DFT results

r2SCAN+rVV10 run on GeTe2 (space group I-42d) (remark: no self-trapped carrier was found) finished: electron self-trapping energy = 0.00 eV, electron self-trapping energy at a metal or metalloid site = 0.00 eV
r²SCAN run on Ag6Al5Si6BO24 (space group P1) (remark: no self-trapped carrier was found) finished: electron self-trapping energy = 0.00 eV
r²SCAN run on Ti2GeO6 (space group I41/amd) (remark: no self-trapped carrier was found) finished: electron self-trapping energy = 0.00 eV